Calculated properties

crystal  symmetry  method  result
MoInOCl₄  C2  rVV10  volume of the unit cell (Z = 2) 332.2 Å³
HfRh₂Ni  P4/mmm  r2SCAN  unit cell volume 57.12 Å³; number of formula units Z 1